DFT results

Formula, Symmetry, Method, Result
LaPd2Al5, Immm, r2SCAN meta-GGA, ε2^inter(0.5 eV) 38; ε2^inter(0.75 eV) 36; ε2^inter(1 eV) 24; ε2^inter(1.25 eV) 20; ε2^inter(1.5 eV) 19; ε2^inter(2 eV) 25
CaLa4Sn15, P4/mmm, r2SCAN meta-GGA, ε2^inter(3 eV) 11; ε2^inter(5 eV) 6.0
GaZnRhSr, R3m, r2SCAN meta-GGA, ε2^inter(0.5 eV) 55; ε2^inter(0.75 eV) 33; ε2^inter(1 eV) 27; ε2^inter(1.25 eV) 18; ε2^inter(1.5 eV) 12; ε2^inter(2 eV) 7.7
Ni₄BP, P4/mmm, r2SCAN meta-GGA, ε2^inter(0.5 eV) 60; ε2^inter(0.75 eV) 35; ε2^inter(1 eV) 26; ε2^inter(1.25 eV) 23; ε2^inter(1.5 eV) 21; ε2^inter(2 eV) 16